First-principles data

r2SCAN predicts that hexagonal thorium iridium silicide ThIrSi in P63/mmc has a unit cell volume (Z = 2) of 125.0 Å³. PBEsol0 gives trigonal barium cadmium oxide BaCdO2 in P3121 a volume of the unit cell (Z = 3) of 226.9 Å³ and a volume per atom of 18.91 Å³.